Al5CuNi2 (Imm2, orthorhombic) | HSE06 hybrid DFT | conventional cell volume (16 atoms) 212.9 Å³
ZnAg2Br2I2 (P1, triclinic) | r2SCAN meta-GGA | conventional cell volume 230.5 Å³ | number of atoms in the cell 7
ZnPd2RuSc4 (R-3m, rhombohedral) | r²SCAN+rVV10 | conventional cell volume (hexagonal axes, 24 atoms) 417.6 Å³ | volume per atom 17.40 Å³
AgYMg2 (F-43m, cubic) | HSE06 hybrid DFT | conventional cell volume 360.2 Å³ | number of atoms in the cell 16